compound, space group, method, total spin moment [μB/formula unit]
cubic lithium monoboride, #224, r²SCAN, 0.00